{"compound": "ZrOsAs (zirconium osmium arsenide)", "space_group": "P-62m", "method": "r²SCAN", "ρλ along the worst axis [×10⁻¹⁶ Ω m²]": 34.3}
{"compound": "lisitsynite (KSi2BO6)", "method": "r²SCAN", "density of states effective mass for electrons [m_0]": 0.52, "electron effective density of states (Nc) at 300 K [cm^-3]": 9.5e+18, "energy of the next conduction band above the lowest one [eV]": 1.15, "hole mass [m_0]": 29, "valence band DOS mass [m_0]": 22, "effective density of states at the valence band edge at 300 K [cm^-3]": 2.5e+21}
{"compound": "Sr3AlP3 (strontium aluminum phosphide)", "space_group": "Pnma", "system": "temp. 600 K", "method": "r2SCAN+rVV10", "ω at 50% κph accumulation (100 nm grains) [cm-1]": 58, "ω at 90% κph accumulation (100 nm grains) [cm-1]": 184}
{"compound": "Ca2Mn3O8 (calcium manganese oxide)", "space_group": "C2/m", "system": "temp. 300 K", "method": "r2SCAN+U", "κL [W m-1 K-1]": 17, "kL (no isotope scattering) [W m-1 K-1]": 18, "lattice thermal conductivity of a polycrystal with 100 nm grains [W m-1 K-1]": 9.9, "thermal diffusivity due to phonons [mm²/s]": 6.7, "constant-volume volumetric heat capacity ρc_v [MJ/(m³ K)]": 2.61, "heat-capacity-weighted phonon–phonon linewidth in per cent of frequency": 0.77}
{"compound": "Ba2NiPtO6", "space_group": "P-3m1", "method": "r2SCAN+U", "me* (∥ ab) [m_0]": 2.2, "effective mass of electrons along the crystallographic c axis [m_0]": 2.3}
{"compound": "Sc4CSeS2", "space_group": "Imma", "system": "ordered, space group Imma, 62% unlike pairs", "method": "BLYP", "electronic DOS in a window of about ±0.4 eV centered on the Fermi energy [states/eV per atom]": 0.362}
{"compound": "Fe2NiSi3 (iron nickel silicide)", "space_group": "P212121", "method": "r²SCAN", "E_f [eV/atom]": -0.36}
{"compound": "Ba-Au-Al compound Ba2AuAl7", "space_group": "P4mm", "method": "r²SCAN", "real permittivity ε′ at 633 nm": -0.45, "imaginary permittivity ε″ at 633 nm": 26}
{"compound": "PdSb2O6", "space_group": "P-31m", "method": "r²SCAN", "magnitude of the O quadrupole coupling constant [MHz]": 7.22, "highest zero-field quadrupole resonance frequency of the O nuclei [MHz]": 2.14}
{"compound": "Pm-3m TbHg(110) on C2/m Lu2Si2O7(110)", "method": "r2SCAN+rVV10", "minimum interfacial distance [Å]": 2.25, "interface dipole potential [eV]": 0.560}
{"compound": "La0.61Al0.39O0.614N0.59 glass", "method": "r2SCAN+rVV10", "remark": "a learned potential made the glass; this method failed its lab check; its conductivities tend to be low", "Allen-Feldman thermal conductivity at 300 K [W m-1 K-1]": 0.714, "thermal diffusivity α at 300 K [mm²/s]": 0.355}
{"compound": "Ag-Au-Zn compound Ag2Au4Zn5", "space_group": "P2/m", "method": "r²SCAN", "4d-projected local density of states at the Fermi level per eV per silver atom": 0.035, "5d-projected local density of states at the Fermi level per eV per gold atom": 0.063, "3d-projected local density of states at the Fermi level per eV per zinc atom": 0.004}
{"compound": "Mo3Zn3N", "space_group": "Fd-3m", "method": "r²SCAN", "atomic volume [Å³/atom]": 12.7}
{"compound": "La2Pt5B (lanthanum platinum boride)", "space_group": "I4mm", "method": "r²SCAN", "interband contribution to ε2 at 0.5 eV": 27, "interband contribution to ε2 at 0.75 eV": 33, "interband contribution to ε2 at 1 eV": 28, "interband contribution to ε2 at 1.25 eV": 25, "interband contribution to ε2 at 1.5 eV": 26, "interband contribution to ε2 at 2 eV": 20}
{"compound": "rock-salt ThC", "method": "r²SCAN", "density [g/cc]": 10.49, "formation energy with respect to competing phases [meV atom⁻¹]": -3, "cohesive energy per atom [eV/atom]": 7.18, "total DOS at the Fermi energy [per eV per atom]": 0.39, "lab value": "density 10.67 g/cm³ (cubic, theoretical), cohesive energy 1435 kJ/mol, or 7.436 eV per atom (heats of formation)"}
{"compound": "wurtzite ZnO", "system": "substitutional Li impurity at the Zn site complexed with a substitutional N impurity at the O site (Li_{Zn}–N_{O})", "method": "HSE06", "spin magnetic moment in the -1 charge state [Bohr magnetons]": 1}